Computed values

Q: What does AMSET without the carriers' screening of phonons (r²SCAN's bands fitted to HSE06's, with spin-orbit coupling) give for trigonal ordered Mg2.5Zn0.5Sb2 (No. 156) (temperature: 300, bands: hse06, carriers: electrons, doping: 19)?
A: The AMSET-calculated electron mobility μe at room temperature is 204 cm²/(V s), the AMSET electron mobility along the second-best axis at room temperature is 212 cm²/(V s), the ratio of POP to total scattering rate for electrons in the pristine crystal at room temperature is 91 %, the Fröhlich scattering rate for electrons in the pristine material at room temperature is 41.6 per ps, the AMSET carrier mobility at an n-type doping level of 10¹⁹ cm⁻³ and T = 300 K is 167 cm²/(V s) and the electrical conductivity at an electron concentration of 10¹⁹ cm⁻³ and 300 K (AMSET) is 267 S/cm.